Computed values

Within r²SCAN+U, trivanadium heptoxide (V3O7) [C2/c] is found to have a CV,m at 50 K of 21 J/(mol K), a CV,m at 100 K of 68 J/(mol K), a CV,m at 200 K of 139 J/(mol K), a CV,m at 298 K of 177 J/(mol K), a CV,m at 600 K of 224 J/(mol K) and a CV,m at 1000 K of 239 J/(mol K). Within r2SCAN, the Y-Ir-Ga compound Y₂IrGa [P4/mmm] is found to have an E above hull of 108 meV/atom, an atomization energy per atom of 5.30 eV/atom, an electronic density of states at the Fermi level N(EF) of 0.43 per eV per atom, a Sommerfeld constant without mass enhancement of 4.08 mJ/(mol K²), a theoretical density of 8.63 g/cm³ and a DFT+SOC formation energy of -0.737 eV/atom. the Ba-Sn compound Ba₃Sn₁₁ [Immm] was studied in r2SCAN, where its E above hull equals 113 meV/atom, its atomization energy per atom equals 3.33 eV/atom, its electronic density of states at the Fermi level N(EF) equals 0.50 per eV per atom, its Sommerfeld constant without mass enhancement equals 16.5 mJ/(mol K²), its theoretical density equals 6.34 g/cm³ and its DFT+SOC formation energy equals -0.334 eV/atom. antipolar orthorhombic zirconia (ZrO2) was studied in r2SCAN, where its phonon contribution to the entropy (T = 50 K) equals 1.5 J/(mol K), its phonon contribution to the entropy (T = 100 K) equals 9.3 J/(mol K), its phonon contribution to the entropy (T = 200 K) equals 30.6 J/(mol K), its phonon contribution to the entropy (T = 298 K) equals 50.7 J/(mol K), its phonon contribution to the entropy (T = 600 K) equals 95.1 J/(mol K) and its phonon contribution to the entropy (T = 1000 K) equals 131.7 J/(mol K). In experiments on ZrO2 (α, P21/c), the standard entropy is 12.03 cal/(mol K) (298 K). the titanium germanide Ti₆Ge [P6̄m2] was studied in PET-OMat, harmonic, on a structure that the potential relaxed and DFT didn't, where its MLIP ratio of the top to the bottom of the first phonon gap (1 if gapless) equals 1, its zero-point vibrational energy (ZPVE) from a machine-learning interatomic potential equals 34.5 meV/atom and its vibrational contribution to the entropy at T = 298 K (ML potential) equals 210.0 J/(mol K). the lanthanum actinium sulfide La₂AcS₃ [Immm] was studied in r²SCAN+rVV10, where its E above hull equals 7 meV/atom, its atomization energy per atom equals 6.00 eV/atom, its electronic density of states at the Fermi level N(EF) equals 0.56 per eV per atom, its Sommerfeld constant without mass enhancement equals 7.92 mJ/(mol K²), its theoretical density equals 6.35 g/cm³ and its DFT+SOC formation energy equals -2.410 eV/atom. Within r2SCAN, the Nb-Fe compound Nb₃Fe₂ [P4/mmm] is found to have an E above hull of 94 meV/atom, an atomization energy per atom of 5.66 eV/atom, an electronic density of states at the Fermi level N(EF) of 0.81 per eV per atom, a Sommerfeld constant without mass enhancement of 9.55 mJ/(mol K²) and a theoretical density of 8.41 g/cm³. the Mg-In-Sn compound Mg₂In₂Sn₃ [Cmmm] was studied in r2SCAN, where its E above hull equals 144 meV/atom, its atomization energy per atom equals 2.54 eV/atom, its electronic density of states at the Fermi level N(EF) equals 0.43 per eV per atom, its Sommerfeld constant without mass enhancement equals 7.00 mJ/(mol K²), its theoretical density equals 6.00 g/cm³ and its DFT+SOC formation energy equals 0.033 eV/atom. Within r²SCAN+rVV10, the bismuth copper tin selenide Bi₂CuSnSe₅ [Cmc2₁] is found to have an E above hull of 62 meV/atom, an atomization energy per atom of 3.26 eV/atom, an electronic density of states at the Fermi level N(EF) of 0.28 per eV per atom, a Sommerfeld constant without mass enhancement of 5.94 mJ/(mol K²), a theoretical density of 7.13 g/cm³ and a DFT+SOC formation energy of -0.304 eV/atom. Within r²SCAN+rVV10, PS₂ScSe₂ [P1̄] is found to have a phonon contribution to the entropy (T = 50 K) of 21.0 J/(mol K), a phonon contribution to the entropy (T = 100 K) of 60.6 J/(mol K), a phonon contribution to the entropy (T = 200 K) of 129.0 J/(mol K), a phonon contribution to the entropy (T = 298 K) of 178.8 J/(mol K), a phonon contribution to the entropy (T = 600 K) of 276.6 J/(mol K) and a phonon contribution to the entropy (T = 1000 K) of 351.0 J/(mol K). Within r2SCAN, the Fe-Co-Pt compound FeCo₅Pt₆ [Immm] is found to have an E above hull of 11 meV/atom, an atomization energy per atom of 5.38 eV/atom, an electronic density of states at the Fermi level N(EF) of 0.71 per eV per atom, a Sommerfeld constant without mass enhancement of 20.3 mJ/(mol K²), a theoretical density of 15.61 g/cm³ and a DFT+SOC formation energy of -0.171 eV/atom. Within r2SCAN, Ni6InSb [Pmm2] is found to have an E above hull of 40 meV/atom, an atomization energy per atom of 4.19 eV/atom, an electronic density of states at the Fermi level N(EF) of 0.60 per eV per atom, a Sommerfeld constant without mass enhancement of 11.28 mJ/(mol K²), a theoretical density of 9.75 g/cm³ and a DFT+SOC formation energy of -0.085 eV/atom.